Q: What does DFT (PBEsol) give for Cu3 P1 S4 [P-43m]?
A: The volume of the conventional unit cell is 134.3 Å³, the number of atoms in the cell is 8 and the volume per atom is 16.78 Å³.

Task: estimate the DFT (PBEsol) result for aragonite-type PbCO3.
Answer: volume of the conventional unit cell 266.8 Å³ and number of formula units Z 4

Task: estimate the DFT (PBEsol) result for As1 B4 Bi2 P1 [R3m].
Answer: volume of the conventional unit cell (hexagonal axes, 24 atoms) 389.7 Å³

Task: estimate the DFT (PBE) result for Nb [Im-3m].
Answer: volume of the conventional unit cell 36.17 Å³ and number of atoms in the cell 2

Q: What does r2SCAN+SOC give for LaAu2GeSi [I4mm]?
A: The volume of the conventional unit cell (Z = 2) is 201.4 Å³.

Q: What does r2SCAN+rVV10 give for In16 Nb15 O48 Pt1 [R3]?
A: The volume of the conventional unit cell (hexagonal axes) is 3905 Å³ and the number of formula units Z is 3.

Q: What does DFT (PBEsol) give for Cl6 Cu2 Na1 Sc1 [R-3]?
A: The volume of the conventional unit cell (hexagonal axes, Z = 3) is 674.0 Å³.

Q: What does r2SCAN meta-GGA give for Ac1 Gd3 O16 V4 [C222]?
A: The volume of the conventional unit cell is 690.2 Å³ and the number of atoms in the cell is 48.

Task: estimate the r2SCAN+D3(BJ) result for Li4 Mg1 P2 [P4_2/mnm].
Answer: volume of the conventional unit cell (14 atoms) 201.1 Å³

Task: estimate the PET-MAD-S 1.6+D3(BJ) (machine-learned potential) result for InS [R3m].
Answer: volume of the conventional unit cell (hexagonal axes, 12 atoms) 314.3 Å³

Task: estimate the HISS result for Pt1 Si2 [Fm-3m].
Answer: volume of the conventional unit cell (12 atoms) 187.0 Å³

Q: What does OFR2 give for ordered Sr0.5Ca0.5AuSn [P-3m1]?
A: The volume of the conventional unit cell is 148.9 Å³, the number of atoms in the cell is 6 and the volume per atom is 24.82 Å³.

Q: What does PET-OMAD-S (machine-learned potential) give for ScAuPd [P4/mmm]?
A: The volume of the conventional unit cell (6 atoms) is 102.4 Å³.

Q: What does r2SCAN meta-GGA give for B6 Th2 Y1 [P6/mmm]?
A: The volume of the conventional unit cell (Z = 1) is 118.1 Å³ and the volume per atom is 13.12 Å³.

Task: estimate the PBE+U result for PbFe2F6 [C2/c].
Answer: volume of the conventional unit cell 568.8 Å³ and number of atoms in the cell 36

Q: What does rVV10 give for ZrTiSe4 [P2/m]?
A: The volume of the conventional unit cell (6 atoms) is 145.3 Å³ and the volume per atom is 24.22 Å³.

Task: estimate the r2SCAN meta-GGA result for Mo2Ga2C [P63/mmc].
Answer: volume of the conventional unit cell (10 atoms) 144.5 Å³ and volume per atom 14.45 Å³

Q: What does r2SCAN meta-GGA give for In3 O4 Te8 Ti8 [P4/mmm]?
A: The volume of the conventional unit cell (Z = 1) is 553.6 Å³.

Q: What does DFT (PBE) give for Al2 Ge2 K1 O8 Rb1 [P3]?
A: The volume of the conventional unit cell is 230.3 Å³, the number of formula units Z is 1 and the volume per atom is 16.45 Å³.

Q: What does DFT (PBE) give for Al3 Au1 Y1 [I4mm]?
A: The volume of the conventional unit cell (10 atoms) is 197.1 Å³.

Q: What does DFT-LDA give for Ga2SbN2As [P3m1]?
A: The volume of the conventional unit cell (Z = 1) is 100.2 Å³.

Q: What does r2SCAN+U give for Cr1 Ga2 O5 [C2/m]?
A: The volume of the conventional unit cell is 675.2 Å³, the number of atoms in the cell is 64 and the volume per atom is 10.55 Å³.

Task: estimate the SevenNet-0 (machine-learned potential) result for NaMnCl3 [R-3].
Answer: volume of the conventional unit cell (hexagonal axes, Z = 6) 719.3 Å³

Q: What does HSE06 hybrid DFT give for Sb2 Sn2 Ti1 Zr1 [P4mm]?
A: The volume of the conventional unit cell is 135.3 Å³, the number of formula units Z is 1 and the volume per atom is 22.56 Å³.